Mg3CrSe4 (space group Pm-3m) by r2SCAN -> mass density 4.56 g/cc, E_compound − E_competing phases 21 meV/atom, E_coh 3.61 eV per atom, density of states at the Fermi level 0.10 per eV per atom